1. Hf2 S4 Se2 Sn1 (P-3m1), phosphorus-on-selenium substitution (PSe), substituted fraction x = 1/8: optB88-vdW (remark: doubtful: it includes the strain energy of another functional's geometry) ΔE<sub>sub</sub> 1.44 eV
2. Cr1 O6 Sb1 Ti1 (P4<sub>2</sub>nm), for T = 300 K: r2SCAN+U κ<sub>L</sub> 22 W m⁻¹ K⁻¹, isotopically pure κ<sub>ph</sub> 22 W m⁻¹ K⁻¹, lattice thermal conductivity including grain-boundary scattering (100 nm grains) 11 W m⁻¹ K⁻¹, thermal diffusivity α (lattice only) 7.9 mm²/s, isochoric heat capacity Cv 2.78 MJ/(m³ K), heat-capacity-weighted anharmonic linewidth-to-frequency ratio in percent 1.0